Calculated properties

Formula & Space group & Case & Functional & Remark & Result & observed \\
\hline
CsRuCl$_6$ & R$\bar{3}$m & - & r2SCAN+rVV10 & - & AFM ordering temperature (T$_N$) 61 K; magnetic transition temperature from mean-field theory (MFT) 82 K; asymptotic Curie temperature -82 K; bandwidth of the spin-wave dispersion 14 meV; speed of the fastest magnons 8.2 km s⁻¹ & - \\
Ti$_{0.625}$Zr$_{0.375}$O$_2$ & Pbca & random substitutional alloy & r²SCAN & - & ⟨d$_{NN}$(Ti–O)⟩ 1.98 Å; ⟨d$_{NN}$(Zr–O)⟩ 2.09 Å & - \\
I4/mmm In(001) on P4/mmm FePt(101) & - & - & r2SCAN+rVV10 & - & work of separation W$_{sep}$ 2.31 J/m2; shortest interatomic distance across the interface 2.66 Å; ΔΦ (In relative to FePt) -0.80 eV & - \\
BaCaPt$_2$Sn$_4$ & Amm2 & - & r²SCAN & - & electron occupation of the 5p subshell per barium atom 5.9; E$_F$-referenced center of mass of the occupied Ba 5p partial DOS -13.78 eV; electron occupation of the 5d subshell per platinum atom 9.1; E$_F$-referenced center of mass of the occupied Pt 5d partial DOS -3.60 eV; electron occupation of the 5s subshell per tin atom 1.6; E$_F$-referenced center of mass of the occupied Sn 5s partial DOS -7.35 eV & - \\
Y2Pd2Au & P4/mbm & - & r²SCAN & - & elastic constant C$_{11}$ 118 GPa; elastic constant C$_{12}$ 104 GPa; elastic constant C$_{13}$ 80.6 GPa; elastic constant C$_{33}$ 134 GPa; elastic constant C$_{44}$ 37.7 GPa; elastic constant C$_{66}$ 34.8 GPa & - \\
CaAgScCl$_6$ & P$\bar{3}$1c & - & r2SCAN+rVV10 & - & average Bader volume of Ag 19.8 Å3; average Bader volume of Ca 13.0 Å3; average Bader volume of Sc 9.6 Å3; average Bader volume of Cl 30.1 Å3 & - \\
Ca2FeO3 & P-3m1 & - & PET-OMat-S (machine-learned potential) & - & lowest optical phonon frequency at Γ (imaginary shown as negative) 125.2 cm^-1 & - \\
tantalum dioxide (TaO$_2$) & I4$_1$/a & holes & r2SCAN+SOC & The undoped crystal's own electrons and holes change the coefficient by 10 μV/K or more up to 10¹⁹ per cm³ at 600 K and up to 10²⁰ at 900 K, and the second set's often at heavier doping and lower temperature too. Those values, of which some even have their sign reversed, hang on the gap, and on giving electrons and holes the same relaxation time. r2SCAN usually makes a gap too narrow. HSE06 gives these bands a gap of 1.32 eV; The holes are so heavy that they may hop rather than move in bands, which the calculation assumes & Seebeck coefficient at 600 K and a carrier concentration of 1e+18 cm⁻³ -124 μV K⁻¹; Seebeck coefficient at 600 K and a carrier concentration of 1e+19 cm⁻³ 509 μV K⁻¹; Seebeck coefficient at 600 K and a carrier concentration of 1e+20 cm⁻³ 401 μV K⁻¹; Seebeck coefficient at 600 K and a carrier concentration of 1e+21 cm⁻³ 215 μV K⁻¹ & - \\
tin selenohypodiphosphate (Sn$_2$P$_2$Se$_6$) & P2$_1$/c & - & r2SCAN+rVV10 & - & E$_{form}$ -0.29 eV atom⁻¹ & - \\
(11$\bar{2}$1) CaPdPb surface & P$\bar{6}$2m & Pd-terminated, with Pb beneath & r²SCAN & - & WF 3.89 eV & - \\
Cu2Ga3 & P-3m1 & - & r²SCAN & - & net magnetic moment μ 0.00 μ_B/atom & - \\
In4As3S & I-42m & - & r2SCAN+rVV10 & - & formation energy E$_f$ of the most favorable swap defect between two different elements 0.66 eV & - \\
cadmium germanium nitride (CdGeN$_2$) & I$\bar{4}$2d & - & LDA & doubtful & hole conductivity effective mass (directional harmonic mean) 0.307 m₀ & - \\
Ba$_3$Ge$_2$P$_4$ & C2/c & - & r2SCAN+rVV10 & - & splitting of the top two valence bands 0.19 eV & - \\
Sn$_7$F$_{16}$ & C2/c & - & r2SCAN+rVV10 & - & dE_g/dP -106 meV/GPa; computed band-gap deformation potential dE_g/d ln V 2.33 eV; computed rate of change of the minimum vertical gap with the natural logarithm of volume 2.37 eV; bulk modulus −V(∂P/∂V) 21.9 GPa & - \\
Ca$_2$Pd$_3$AgIn$_4$ & P$\bar{4}$m2 & - & TM & - & computed band gap E$_g$ 0.00 eV & - \\
C$_{32}$H$_{30}$Si$_2$ & P$\bar{1}$ & - & r2SCAN+rVV10 & - & elastic constant C$_{24}$ 1.5 GPa; elastic constant C$_{25}$ -0.9 GPa; elastic constant C$_{26}$ -2.3 GPa; elastic constant C$_{34}$ 3.9 GPa; elastic constant C$_{35}$ 3.2 GPa; elastic constant C$_{36}$ 3.3 GPa & - \\
Lu$_2$Pd$_3$S$_6$ & Im$\bar{3}$m & - & HSE06 & - & computed band gap E$_g$ 2.54 eV & - \\
thorium digermanide (ThGe$_2$) & Cmmm & - & r²SCAN & - & crystal density 8.88 g/cm^3; ΔE vs. competing phases -50 meV atom⁻¹; atomisation energy per atom 5.24 eV atom⁻¹; D(E$_F$) 0.32 per eV per atom & ThGe2 (ZrSi2 type, Cmcm): density = 8.66 g/cm³ (X-ray) \\
vanadium disulfide (VS$_2$) & R$\bar{3}$m & - & rVV10 & not the ground state; doubtful & lowest optical phonon frequency at Γ (imaginary shown as negative) 207.9 cm^-1 & - \\
Y$_2$Ni$_2$Pt$_5$Cu & P4/mbm & - & r2SCAN+SOC & - & magnetic polarization J (spin only) 0.10 T & - \\
CrPt$_{12}$Sn$_3$ & P4/mmm & - & r²SCAN & - & μ$_{0M}$ 0.15 T; spin polarization of the density of states at the Fermi level 51 % & - \\
LaScGe$_2$O$_7$ & C2 & free carriers (electrons) & HSE06+SOC & - & Seebeck coefficient at 300 K and a carrier concentration of 1e+18 cm⁻³ -397 μV K⁻¹; Seebeck coefficient at 300 K and a carrier concentration of 1e+19 cm⁻³ -207 μV K⁻¹; Seebeck coefficient at 300 K and a carrier concentration of 1e+20 cm⁻³ -67 μV K⁻¹ & - \\
Y$_3$Ru$_2$Ge & P4/mmm & - & r²SCAN & - & absolute value of the nuclear quadrupole coupling constant of germanium 4.22 MHz; highest Ge NQR frequency 0.703 MHz & - \\